Calculations on monoclinic ZrTa2WC4 (C2/m, monoclinic) with SOGGA11 yield a cell volume V of 183.7 Å³ and a number of atoms in the cell of 16.
With DFT (r2SCAN), we obtain for triclinic Mg4Sn3O10 (P-1, triclinic) a cell volume V (51 atoms) of 568.1 Å³.
With r²SCAN-L, we obtain for tetragonal Rb2LiTcO4 (I-4, tetragonal) a cell volume V of 265.2 Å³ and a number of formula units Z of 2.
Calculations on Zr3Si (Pm-3n) with SevenNet-l3i5 (machine-learned potential) yield a cell volume V (Z = 2) of 158.6 Å³ and a volume per atom of 19.82 Å³.
Calculations on tetragonal La2Rh4NiPdB2 (I4/mmm, tetragonal) with DFT (r2SCAN) yield a cell volume V of 305.8 Å³ and a number of atoms in the cell of 20.
Calculations on triclinic V4MoO13 (P1, triclinic) with DFT (r2SCAN) yield a cell volume V (Z = 2) of 465.8 Å³.
With DFT (PBEsol), we obtain for LiAgIn2Te4 (I-4) a cell volume V (16 atoms) of 522.6 Å³.
Calculations on monoclinic Sr7Pb2Ta2N6 (C2, monoclinic) with r²SCAN+rVV10 yield a cell volume V (Z = 2) of 798.0 Å³ and a volume per atom of 23.47 Å³.
Calculations on tetragonal SrMgZnN2 (I4mm, tetragonal) with PET-OMAD-S (machine-learned potential) yield a cell volume V of 158.8 Å³ and a number of formula units Z of 2.
Calculations on trigonal InGa5P3As3 (P3m1, trigonal) with TPSSh yield a cell volume V of 270.4 Å³, a number of formula units Z of 1 and a volume per atom of 22.54 Å³.
Calculations on chalcopyrite ZnSiP2 (I-42d, tetragonal) with LAK yield a cell volume V of 311.2 Å³ and a number of formula units Z of 4.
Calculations on trigonal In4Al2P3As3 (P3m1, trigonal) with SCAN yield a cell volume V of 300.2 Å³ and a number of formula units Z of 1.
With PET-OMat-S (machine-learned potential), we obtain for CoNi2Al3 (P21/m) a cell volume V of 142.9 Å³ and a number of formula units Z of 2.
Calculations on hexagonal NiTe with DFT-LDA yield a cell volume V (4 atoms) of 68.32 Å³.
Calculations on tetragonal MgCd5Ir4Ag2 (I4/mmm, tetragonal) with DFT (r2SCAN) yield a cell volume V of 405.6 Å³ and a number of atoms in the cell of 24.
With r²SCAN+U, we obtain for triclinic Fe2V4O13 (P-1, triclinic) a cell volume V (Z = 1) of 349.0 Å³.
With DFT (r2SCAN), we obtain for Hf3AgC2 (P63/mmc) a cell volume V of 184.3 Å³ and a number of formula units Z of 2.
With r²SCAN+rVV10, we obtain for triclinic RbLi2RuCl8 (P-1, triclinic) a cell volume V of 305.5 Å³ and a number of atoms in the cell of 12.
Calculations on RbLuO2 (R-3m) with SevenNet-l3i5+D3(BJ) (machine-learned potential) yield a cell volume V (hexagonal axes) of 192.8 Å³ and a number of formula units Z of 3.
With r²SCAN+D3(BJ), we obtain for orthorhombic V2WMoS8 (Imm2, orthorhombic) a cell volume V of 424.0 Å³ and a number of atoms in the cell of 24.
Calculations on tetragonal In2GeTe (I-42d, tetragonal) with DFT (PBEsol) yield a cell volume V of 516.2 Å³ and a number of atoms in the cell of 16.
Calculations on orthorhombic Ca(OH)I (Pnma, orthorhombic) with r²SCAN+rVV10 yield a cell volume V of 352.5 Å³, a number of formula units Z of 4 and a volume per atom of 22.03 Å³.
Calculations on monoclinic In4TeSe2S (Pm, monoclinic) with PET-OMat-S+D3(BJ) (machine-learned potential) yield a cell volume V of 242.1 Å³ and a number of atoms in the cell of 8.
Calculations on orthorhombic MnCuF4 (Cmmm, orthorhombic) with DFT (PBEsol) yield a cell volume V (12 atoms) of 141.9 Å³.
With DFT (r2SCAN), we obtain for La2Pd3CuSb4 (P-4m2) a cell volume V (10 atoms) of 227.4 Å³ and a volume per atom of 22.74 Å³.
Calculations on cubic SnS2 (Fm-3m, cubic) with MS1 yield a cell volume V (Z = 4) of 267.2 Å³.
With DFT (r2SCAN), we obtain for CaMo3P (I4/mmm) a cell volume V of 355.0 Å³ and a number of formula units Z of 4.
With PBE+D3(BJ), we obtain for Bi4Se3Te3 (Pm) a cell volume V (20 atoms) of 610.7 Å³.
Calculations on monoclinic Li2GeO3 (C2/c, monoclinic) with DFT (r2SCAN) yield a cell volume V (Z = 8) of 401.8 Å³.
With HSE12s+SOC, we obtain for orthorhombic WCu3Al4 (Cmmm, orthorhombic) a cell volume V (16 atoms) of 220.1 Å³.
Calculations on orthorhombic Fr9BiSb2 (Immm, orthorhombic) with PET-MAD-S 1.6 (machine-learned potential) yield a cell volume V of 1364 Å³ and a number of atoms in the cell of 24.
With DFT (r2SCAN), we obtain for B1 YN a cell volume V (Z = 4) of 117.4 Å³ and a volume per atom of 14.67 Å³.